Ba₃PI₃ (space group Pm-3m, no. 221) was studied in r2SCAN+rVV10, where its theoretical density equals 4.34 g/cm^3, its energy relative to competing phases equals 102 meV per atom and its cohesive energy per atom equals 3.86 eV/atom.
Ti₂TcSi₆ (space group C222, no. 21) was studied in r²SCAN, where its theoretical density equals 4.96 g/cm^3, its energy relative to competing phases equals 24 meV per atom, its cohesive energy per atom equals 5.36 eV/atom and its total DOS at the Fermi energy equals 0.34 per eV per atom.
Within r²SCAN, Li₂MgAl (space group F-43m, no. 216) is found to have a theoretical density of 1.48 g/cm^3, an energy relative to competing phases of 26 meV per atom and a total DOS at the Fermi energy of 0.29 per eV per atom.
Cu₄Zn₂Sc₂S₇ (space group R3m, no. 160) was studied in GGA-PBEsol, where its theoretical density equals 4.50 g/cm^3 and its total DOS at the Fermi energy equals 0.23 per eV per atom.